DFT results

TM gives NbB3 in R-3m a unit cell volume (hexagonal axes, Z = 6) of 213.1 Å³.
PET-MAD-S 1.6 (machine-learned potential) gives Si3Ge3N8 in R-3m a unit cell volume (hexagonal axes) of 379.3 Å³, a number of atoms in the cell of 42 and a volume per atom of 9.031 Å³.
DFT (PBEsol) predicts that MgIr2CoC in P4/mmm has a unit cell volume of 61.51 Å³ and a number of formula units Z of 1.
mBEEF predicts that Ta2Nb3N5 in P-6m2 has a unit cell volume (10 atoms) of 106.5 Å³.
HSE06 hybrid DFT predicts that SrNiTeO6 in P312 has a unit cell volume (9 atoms) of 118.0 Å³.
rMS-RPBEl gives Au7Ge in Fm-3m a unit cell volume (Z = 4) of 551.8 Å³.
DFT (PBEsol) gives magnesium titanate in Pm-3m a unit cell volume of 54.81 Å³ and a number of atoms in the cell of 5.
r2SCAN-L predicts that marcasite-type RuAs2 in Pnnm has a unit cell volume of 103.0 Å³, a number of formula units Z of 2 and a volume per atom of 17.17 Å³.
PBE+D3(BJ) gives SbB2As3 in P-3m1 a unit cell volume (Z = 2) of 209.8 Å³.
PET-OMat-S (machine-learned potential) gives MoNiSi in Imma a unit cell volume (12 atoms) of 149.0 Å³ and a volume per atom of 12.42 Å³.
r2SCAN meta-GGA gives TlAg2(CO3)2 in P-1 a unit cell volume of 163.7 Å³ and a number of formula units Z of 1.
DFT (PBE) gives AlBNP in P3m1 a unit cell volume (4 atoms) of 46.54 Å³.
rev-vdW-DF2 gives TlSe-type InGaSe2 in I4/mcm a unit cell volume of 410.0 Å³ and a number of formula units Z of 4.
DFT (PBEsol) predicts that Cd2ZnS3 in I-4m2 has a unit cell volume (12 atoms) of 273.9 Å³.
DFT-LDA predicts that rhombohedral lanthanum aluminate in R-3c has a unit cell volume (hexagonal axes, 30 atoms) of 316.5 Å³ and a volume per atom of 10.55 Å³.
DFT (PBEsol) predicts that Li6InAuS4 in R-3 has a unit cell volume (hexagonal axes, Z = 3) of 648.2 Å³.
DFT (PBEsol) gives SnGe3S8 in P1 a unit cell volume of 300.4 Å³, a number of formula units Z of 1 and a volume per atom of 25.04 Å³.
r2SCAN meta-GGA predicts that Au2Pb in Fd-3m has a unit cell volume of 525.5 Å³ and a number of formula units Z of 8.
PET-OMat-S (machine-learned potential) predicts that KCs3BrICl2 in P4/mmm has a unit cell volume of 384.7 Å³, a number of formula units Z of 1 and a volume per atom of 48.09 Å³.
r2SCAN-L gives L10 FePt in P4/mmm a unit cell volume of 28.06 Å³ and a number of atoms in the cell of 2.
r2SCAN meta-GGA predicts that LuYMgSnO6 in R3 has a unit cell volume (hexagonal axes, 30 atoms) of 372.9 Å³.
DFT (PBE) gives ellisite (Tl3AsS3) in R3m a unit cell volume (hexagonal axes) of 613.7 Å³ and a number of atoms in the cell of 21.
r2SCAN meta-GGA predicts that Mg4Co in Ibam (remark: doubtful) has a unit cell volume (20 atoms) of 387.1 Å³.
DFT (PBEsol) gives Mg2ZnO3 in P-3m1 a unit cell volume of 56.83 Å³, a number of atoms in the cell of 6 and a volume per atom of 9.472 Å³.
r2SCAN meta-GGA predicts that LaCoGa in P21/c has a unit cell volume of 248.2 Å³ and a number of formula units Z of 4.
r2SCAN meta-GGA predicts that Ba3O2Te in P-3m1 has a unit cell volume of 163.6 Å³ and a number of atoms in the cell of 6.
DFT (PBEsol) predicts that SrCaFeTaO6 in F-43m has a unit cell volume of 487.5 Å³, a number of atoms in the cell of 40 and a volume per atom of 12.19 Å³.
r2SCAN meta-GGA gives Y3Cu2Ag in P4/mmm a unit cell volume (6 atoms) of 130.6 Å³ and a volume per atom of 21.76 Å³.
r2SCAN meta-GGA predicts that ZrTiMnRu in F-43m (remark: doubtful) has a unit cell volume of 251.0 Å³ and a number of atoms in the cell of 16.
optPBE-vdW gives Ta3Nb3As3SbP2 in C2 a unit cell volume (24 atoms) of 431.3 Å³.
r2SCAN meta-GGA predicts that LaBTeO5 in Pbca has a unit cell volume of 878.1 Å³, a number of formula units Z of 8 and a volume per atom of 13.72 Å³.
r2SCAN+rVV10 predicts that BiSnGeO5 in C2/c has a unit cell volume of 915.8 Å³ and a number of atoms in the cell of 64.